Computed values

| Crystal | Symmetry | Functional | Result |
|---|---|---|---|
| YLiSSe | Cmm2 | r2SCAN+SOC | conventional cell volume 361.6 Å³; number of formula units Z 4 |
| monoclinic GaSb$_3$SeTe$_5$ | Pm, No. 6 | rVV10 | conventional cell volume (10 atoms) 320.9 Å³ |
| delta-lithium aluminium oxide | - | r2SCAN0 | conventional cell volume (Z = 4) 121.3 Å³; volume per atom 7.580 Å³ |
| rhombohedral MgBi$_2$Te$_4$ | R$\bar{3}$m, No. 166 | optB88-vdW | conventional cell volume (hexagonal axes, Z = 3) 697.7 Å³ |
| orthorhombic HfNiAs | Pnma, No. 62 | r²SCAN | conventional cell volume (Z = 4) 179.3 Å³ |
| cubic Pd$_3$In | Pm$\bar{3}$m, No. 221 | LDA | conventional cell volume (4 atoms) 60.75 Å³ |
| orthorhombic Cs$_2$PdBr$_3$Cl | Amm2, No. 38 | LC-ωPBE | conventional cell volume 586.5 Å³; number of atoms in the cell 14 |
| orthorhombic ordered Mg$_{0.5}$Cd$_{0.5}$Se | Pmmn, No. 59 | PBEsol | conventional cell volume (8 atoms) 170.9 Å³; volume per atom 21.36 Å³ |
| tetragonal ordered RaTe$_{0.8}$Se$_{0.2}$ | I4/m, No. 87 | r2SCAN+rVV10 | conventional cell volume 908.2 Å³; number of atoms in the cell 20 |
| orthorhombic ordered In$_{0.75}$Ga$_{0.25}$P | Amm2, No. 38 | PBEsol | conventional cell volume (16 atoms) 384.4 Å³ |
| orthorhombic divanadium trioxide | Ibca, No. 73 | r2SCAN+U | conventional cell volume (Z = 16) 832.0 Å³ |
| BiIBr2 | C2/m | r2SCAN+D4 | conventional cell volume 619.0 Å³; number of atoms in the cell 16 |
| CaGa2Bi2 | P63/mmc | HSE06 | conventional cell volume 302.0 Å³; number of atoms in the cell 10 |
| PbCuAsS3 | Pmn21 | r2SCAN+rVV10 | conventional cell volume 537.1 Å³; number of atoms in the cell 24 |
| orthorhombic Ni$_5$SnAs$_2$ | Immm, No. 71 | r2SCAN+rVV10 | conventional cell volume 212.3 Å³; number of atoms in the cell 16; volume per atom 13.27 Å³ |
| Nd2O3 | P-3m1 | r²SCAN | conventional cell volume (5 atoms) 77.30 Å³; volume per atom 15.46 Å³ |